Compound & Space group & System & Method & Result \\
\hline
IrSb & P6_3/mmc & - & MACE-MPA-0 (machine-learned potential) & lowest optical-branch frequency at the BZ center (negative for an imaginary mode) 79.59 cm^-1 \\
SrCa2Zn & P4mm & - & DFT (PBEsol) & lowest optical-branch frequency at the BZ center (negative for an imaginary mode) 80.29 cm^-1; e-ph resistivity at 300 K (I ∥ c) 24.50 μΩ-cm; average distance an electron travels between collisions at 300 K 7.764 nm \\
ScSnIO6 & P312 & +2.4% biaxial strain in the (0001) plane, other dimensions held & DFT (PBEsol) & lowest optical-branch frequency at the BZ center (negative for an imaginary mode) 33.94 cm^-1 \\
BePbSn2Te4 & P2/m & - & DFT (PBEsol) & lowest optical-branch frequency at the BZ center (negative for an imaginary mode) -198.6 cm^-1 \\
Cu2HgZrSe2Te2 & Fmm2 & (100) biaxial strain, ε = +2% & DFT (r2SCAN) & lowest optical-branch frequency at the BZ center (negative for an imaginary mode) 25.19 cm^-1 \\
Co2NbSi3 & P-4m2 & - & PET-OMat-S (machine-learned potential) & lowest optical-branch frequency at the BZ center (negative for an imaginary mode) 157.5 cm^-1 \\
Cs2SbOF5 & I4mm & keeping the Cs2BiOF5 lattice & DFT (PBEsol) & lowest optical-branch frequency at the BZ center (negative for an imaginary mode) 16.32 cm^-1; mean electronic dielectric constant ε∞ 2.175; directionally averaged long-wavelength refractive index 1.475; refractive index difference ne − no 0.012 \\
Y2Ag2Ga & Cmmm & - & DFT (PBEsol) & lowest optical-branch frequency at the BZ center (negative for an imaginary mode) 61.23 cm^-1 \\
Li2BeSiTe4 & I-4 & - & hybrid DFT (HSE06) & lowest optical-branch frequency at the BZ center (negative for an imaginary mode) 55.06 cm^-1 \\
YLaAgCu & F-43m & - & DFT (PBEsol) & lowest optical-branch frequency at the BZ center (negative for an imaginary mode) 60.50 cm^-1 \\
Pb2SeTe & P4/nmm & (001) biaxial strain, ε = +0.8% & GFN1-xTB (tight binding) & lowest optical-branch frequency at the BZ center (negative for an imaginary mode) -96.33 cm^-1 \\
ThTlInF6 & P-6 & -1.5% biaxial strain in the (0001) plane & DFT (r2SCAN) & lowest optical-branch frequency at the BZ center (negative for an imaginary mode) 14.38 cm^-1; mean electronic dielectric constant ε∞ 3.384; directionally averaged long-wavelength refractive index 1.839 \\
nickel monotelluride & R-3m & -2% uniaxial deformation along [1-100] & HSE06+D3(BJ) & lowest optical-branch frequency at the BZ center (negative for an imaginary mode) 92.26 cm^-1 \\
ScZrRuPt & F-43m & (001) biaxial strain, ε = +1% & DFT (r2SCAN) & lowest optical-branch frequency at the BZ center (negative for an imaginary mode) 109.6 cm^-1 \\
CaLaAgSeTe2 & Cmcm & keeping the SrLaAgSeTe2 lattice & DFT (r2SCAN) & lowest optical-branch frequency at the BZ center (negative for an imaginary mode) 37.37 cm^-1 \\
Cd2Be3S3Se2 & Imm2 & - & DFT (r2SCAN) & lowest optical-branch frequency at the BZ center (negative for an imaginary mode) 42.24 cm^-1 \\